{"compound": "58.3HfO2-27.4SiO2-10.9Y2O3-3.4La2O3 glass (mol%)", "method": "r²SCAN+rVV10", "remark": "a learned potential made the glass", "mean Born charge (Hf) [e]": 4.81, "mean Born charge (La) [e]": 4.17, "mean Born charge (O) [e]": -2.27, "mean Born charge (Si) [e]": 3.38, "mean Born charge (Y) [e]": 3.84}
{"compound": "Bi3Y5", "space_group": "P63/mcm, no. 193", "method": "r²SCAN+rVV10", "plasma frequency [eV]": 2.43, "rms Fermi velocity [×10⁵ m/s]": 3.22, "resistivity times mean free path [×10⁻¹⁶ Ω m²]": 30.1, "lowest plasma frequency [eV]": 2.03, "highest plasma frequency [eV]": 3.08, "resistivity times mean free path along best axis [×10⁻¹⁶ Ω m²]": 20.2}
{"compound": "BiO6PdSr2", "space_group": "P21/c, no. 14", "method": "r²SCAN", "theoretical band gap with spin-orbit coupling [eV]": 0.00}
{"compound": "Ba6NiPt2", "space_group": "C2/m", "method": "r²SCAN+rVV10", "theoretical band gap [eV]": 0.00}
{"compound": "Cs2Mo3O12Te", "space_group": "P63, no. 173", "method": "r²SCAN", "energy above hull [meV/atom]": 0.0, "cohesive energy [eV/atom]": 5.07, "density [g/cm³]": 4.94, "formation energy with spin-orbit coupling [eV/atom]": -2.037}
{"compound": "SiC", "space_group": "P-6m2", "system": "-3% uniaxial strain along [0001]", "method": "r²SCAN+rVV10", "theoretical smallest direct gap [eV]": 2.160, "lab value": "unstrained SiC (3C, F-43m): smallest direct gap 6.0 eV (298 K)"}
{"compound": "Bi3SeS3", "space_group": "P21/m", "system": "(010) surface, 9.6 Å film", "method": "r²SCAN", "density of states within about 0.2 eV of the Fermi level [states/eV per atom]": 0.229}
{"compound": "Dy4Te3S4", "space_group": "C2/m", "method": "r²SCAN+rVV10", "electron mass (at 36° from c) [m_e]": 0.14, "electron mass (along b) [m_e]": 2.5, "electron mass (at 36° from the normal to the bc plane) [m_e]": 4.4}